Calculated properties

Formula  Symmetry  System  Functional  Result
rhombohedral Sb2Te2S  R-3m  -  G0W0@HSE06 with spin-orbit coupling  E_inv (G0W0, negative for inverted bands) 0.31 eV; G0W0 class margin 0.31 eV
trigonal HgSnS  P3m1  -  r²SCAN+rVV10 and r²SCAN  maximum longitudinal piezoelectric stress coefficient 0.63 C m⁻²; maximum longitudinal piezoelectric coefficient d_33* 62.5 pC/N; magnitude of the piezoelectric charge constant under hydrostatic pressure 25.5 pC/N; effective g_33 along the optimum direction 458 mV m/N; maximum k_t² 18.1 %; maximum thickness-shear-mode (TSM) coupling coefficient k² 20.1 %
orthorhombic MnSn6  Cmcm  at a pressure of 2 GPa  r2SCAN  net spin moment 0.51 μ_B/atom
rhombohedral CaTiSn(PO4)3  R3c  -  r²SCAN+U  convex hull distance ΔE_hull 17 meV/atom; density ρ 3.40 g/cm^3; energy of formation including the spin-orbit interaction -2.727 eV/atom
monoclinic Na3LiCe2O6  C2/m  -  r2SCAN  convex hull distance ΔE_hull 40 meV/atom; atomization energy per atom 5.16 eV/atom; density ρ 4.55 g/cm^3
rhombohedral NiPtO3  R-3  -  r2SCAN  mean free path above which phonons carry half of the heat at room temperature (Boltzmann transport, r²SCAN) 132.3 nm; 4-phonon to total scattering rate ratio for heat-carrying modes (phonon BTE, r2SCAN, 300 K) 4.4 %
orthorhombic HfMo2O  Cmmm  -  SOGGA  N(E) within ~0.2 eV of E_F 0.680 states/eV per atom; average v_F 3.951 10⁵ m/s; ħω_p (directional average) 5.057 eV; directionally averaged resistivity–mean free path product 9.604 10⁻¹⁶ Ω m²
monoclinic Ca3ScZr2As6  C2/m  -  r2SCAN  400–700 nm absorption cross section per volume of a sphere in water in the small-particle limit 18 μm²/μm³; 700–1350 nm absorption cross section per volume of a sphere in water in the small-particle limit 6.0 μm²/μm³
MnTe2  P-3m1  sheet, 1 layer  r²SCAN+rVV10  energy of cleavage 0.44 J m-2
tetragonal BaMnF4 (barium manganese tetrafluoride)  I4/mcm  -  r²SCAN+U  m*_DOS (electrons) 0.64 m_e; conduction-band effective DOS at room temperature 1.3e+19 per cm³; splitting between the lowest CB and the next like-spin CB 1.34 eV; m_h 11 m_e; hole DOS effective mass 15 m_e; hole effective density of states (Nv) at room temperature 1.4e+21 per cm³
tetragonal Ti4MoIr3  I4/mmm  -  r2SCAN  shear modulus of elasticity 85.2 GPa; Young's modulus (Y) 228 GPa; Poisson's ratio ν 0.34; density ρ 12 g/cm^3; bulk modulus B 230 GPa; universal anisotropy index A^U 0.88
SnGeSSe  Pmmn  (100) surface, 9.9 Å film  LDA  WF 4.44 eV
monoclinic CrP4O12  C2/c  -  r²SCAN+U  mean atoms-in-molecules (AIM) basin volume for Cr 7.1 Å^3; mean atoms-in-molecules (AIM) basin volume for P 2.9 Å^3; mean atoms-in-molecules (AIM) basin volume for O 15.6 Å^3
cubic CrSi (chromium monosilicide)  P213  -  rev-vdW-DF2  spin moment at the Cr site 0.00 μ_B
cubic CsHgF3(100) grown on cubic In2O3(100)  -  -  r²SCAN+rVV10  shortest nearest-neighbor distance across the interface 2.02 Å
orthorhombic CuSbS2 (copper antimony disulphide)  Pnma  -  r²SCAN+rVV10 shifted to the HSE06 gap  n_a(589 nm) 4.65; refractive index along the b axis at 589 nm 4.89; refractive index n in the crystallographic c direction at λ = 589 nm 4.12